| Crystal | Symmetry | Functional | Result |
|---|---|---|---|
| tetragonal AgTi2 | I4/mmm | EAM (force field) | conventional cell volume (Z = 2) 107.4 Å³ |
| Cd2Pb3S3Se2 | Imm2 | HSE06 | unit cell volume (20 atoms) 658.4 Å³; volume per atom 32.92 Å³ |
| Cd3ZnTeSSe2 | Cm | PBEsol | unit cell volume 431.4 Å³; number of atoms in the cell 16 |
| orthorhombic Sc6Te2Zn | Pnma | r2SCAN+rVV10 | unit cell volume (36 atoms) 826.9 Å³ |
| B2 RuTa | - | rSCAN | unit cell volume (2 atoms) 31.44 Å³; volume per atom 15.72 Å³ |
| rhombohedral As4In4SZn | R3m | HSE06 | conventional cell volume (hexagonal axes, 30 atoms) 810.0 Å³; volume per atom 27.00 Å³ |
| trigonal AgIO6Ti | P312 | r2SCAN+rVV10 | unit cell volume (Z = 1) 115.6 Å³ |
| Ir2NiCu2Al5 | Cm | r2SCAN | unit cell volume (20 atoms) 284.8 Å³ |
| hexagonal Al2O7Rh2Zn | P6_3mc | r2SCAN | unit cell volume 242.4 Å³; number of atoms in the cell 24 |
| tetragonal AgMgSr | P4/nmm | r2SCAN | unit cell volume (6 atoms) 171.0 Å³ |
| Mg3MoW2Rh6 | Cmmm | r2SCAN | unit-cell volume 353.9 Å³; number of atoms in the cell 24 |
| cubic TlI (thallium(I) iodide) | Fm-3m | HSE06 | cell volume V 358.5 Å³; number of atoms in the cell 8 |
| rhombohedral Hg3Pb2Se5 | R3m | LDA | unit cell volume (hexagonal axes, Z = 3) 933.6 Å³ |
| Ba2SrAu | Cmcm | r2SCAN | unit cell volume (16 atoms) 738.2 Å³ |
| zinc-blende magnesium sulfide | - | SCAN | volume of the unit cell (8 atoms) 179.7 Å³ |
| CrMn2Fe3Ge2 | R3m | PBE | unit cell volume (hexagonal axes, Z = 6) 566.4 Å³; volume per atom 11.80 Å³ |
| orthorhombic SSeTl2 | Ima2 | PBEsol | conventional cell volume 423.8 Å³; number of formula units Z 4 |
| cubic rubidium antimonide | Fm-3m | r2SCAN | unit cell volume (16 atoms) 691.4 Å³ |
| InGaNAs | Cm | r2SCAN+D3(BJ) | cell volume 294.6 Å³; number of formula units Z 4; volume per atom 18.41 Å³ |
| Ag2CdVS2Te2 | Fmm2 | r2SCAN | conventional cell volume 858.8 Å³; number of atoms in the cell 32; volume per atom 26.84 Å³ |
| B3 zinc oxide | - | r2SCAN | volume of the unit cell (8 atoms) 94.96 Å³ |
| orthorhombic CuO (cupric oxide) | Pbam | r2SCAN+U | unit cell volume (24 atoms) 250.8 Å³; volume per atom 10.45 Å³ |
| rhombohedral Pb7SSe5Te | R3m | PET-OMAD-S (machine-learned potential) | unit cell volume (hexagonal axes) 1206 Å³; number of atoms in the cell 42 |
| tetragonal ordered TaW0.8Mo0.2 | P4/mmm | EAM (force field) | conventional cell volume (10 atoms) 167.6 Å³ |
| cubic BN (boron nitride) | F-43m | AM05 | unit cell volume 47.20 Å³; number of formula units Z 4 |
| tetragonal Ag2Sc3Zn | P4/mmm | MACE-MPA-0 (machine-learned potential) | unit cell volume 119.3 Å³; number of atoms in the cell 6; volume per atom 19.88 Å³ |
| orthorhombic LuN3O2P2 | Pnma | r2SCAN | volume of the conventional unit cell 378.6 Å³; number of formula units Z 4 |
| tetragonal Pd3PtSi2 | I-42d | r2SCAN | unit cell volume (24 atoms) 368.2 Å³ |
| cubic Cu (copper) | Fm-3m | PBEsol | cell volume (4 atoms) 45.61 Å³ |
| tetragonal HfNbO4 | P-4m2 | MACE-MPA-0 (machine-learned potential) | unit cell volume (6 atoms) 66.34 Å³ |
| TiRuAuSn | I-4m2 | LAK | cell volume (Z = 2) 138.4 Å³ |
| tetragonal AsCdFSr | P4/nmm | LDA | volume of the conventional unit cell (Z = 2) 155.7 Å³; volume per atom 19.46 Å³ |